First-principles data

Calculations on Al₂InPd₈ (C2/m) with r2SCAN yield an elastic constant C44 of 59.1 GPa, an elastic constant C55 of 29.4 GPa, an elastic constant C66 of 70.8 GPa, an elastic constant C15 of -14.6 GPa, an elastic constant C25 of 10.3 GPa and an elastic constant C35 of 6.2 GPa.
Calculations on Hf3CoAl3Ge2 (P-62m) with r2SCAN yield an elastic constant C11 of 213 GPa, an elastic constant C12 of 104 GPa, an elastic constant C13 of 88.0 GPa, an elastic constant C33 of 241 GPa and an elastic constant C44 of 108 GPa.
Calculations on La₂PdPtZn₄ (Amm2) with r2SCAN yield an elastic constant C44 of 6.4 GPa, an elastic constant C55 of 26.2 GPa and an elastic constant C66 of 51.7 GPa.
Calculations on AsMg₆Pd₅ (Immm) with r2SCAN yield an elastic constant C11 of 149 GPa, an elastic constant C12 of 92.8 GPa, an elastic constant C13 of 48.6 GPa, an elastic constant C22 of 106 GPa, an elastic constant C23 of 84.5 GPa and an elastic constant C33 of 150 GPa.
Calculations on FeNi₅ (C2/m) with r2SCAN yield an elastic constant C44 of 90.8 GPa, an elastic constant C55 of 91.2 GPa, an elastic constant C66 of 115 GPa, an elastic constant C15 of 41.8 GPa, an elastic constant C25 of -43.5 GPa and an elastic constant C35 of 3.4 GPa.
With r²SCAN+rVV10, we obtain for BiGeS₅Sr₂ (Cmc2₁) an elastic constant C44 of 21.1 GPa, an elastic constant C55 of 31.4 GPa and an elastic constant C66 of 28.0 GPa.
With r2SCAN, we obtain for CdCsN₃O₆ (R3) an elastic constant C11 of 53.7 GPa, an elastic constant C12 of 26.5 GPa, an elastic constant C13 of 25.8 GPa, an elastic constant C33 of 51.3 GPa, an elastic constant C44 of 15.9 GPa and an elastic constant C14 of 2.8 GPa.
Calculations on MnO₆Pb₂Re (I4mm) with r²SCAN+U yield an elastic constant C11 of 177 GPa, an elastic constant C12 of 44.5 GPa, an elastic constant C13 of 55.1 GPa, an elastic constant C33 of 72.2 GPa, an elastic constant C44 of 27.6 GPa and an elastic constant C66 of 36.2 GPa.
Calculations on Ag₂BaSe₃SiTe (P1) with r²SCAN+rVV10 yield an elastic constant C24 of -5.7 GPa, an elastic constant C25 of 5.2 GPa, an elastic constant C26 of -7.1 GPa, an elastic constant C34 of -3.8 GPa, an elastic constant C35 of 9.0 GPa and an elastic constant C36 of -1.5 GPa.
Calculations on Sc2MgIr3 (Cmmm) with r2SCAN yield an elastic constant C11 of 281 GPa, an elastic constant C12 of 107 GPa, an elastic constant C13 of 125 GPa, an elastic constant C22 of 283 GPa, an elastic constant C23 of 125 GPa and an elastic constant C33 of 267 GPa.
With r2SCAN, we obtain for BaF₁₁Sn₂ (Cmmm) an elastic constant C44 of 22.8 GPa, an elastic constant C55 of 13.6 GPa and an elastic constant C66 of 22.8 GPa.
Calculations on AuMg₂Pt (P4/mmm) with r2SCAN yield an elastic constant C11 of 122 GPa, an elastic constant C12 of 105 GPa, an elastic constant C13 of 104 GPa, an elastic constant C33 of 122 GPa, an elastic constant C44 of 69.8 GPa and an elastic constant C66 of 59.2 GPa.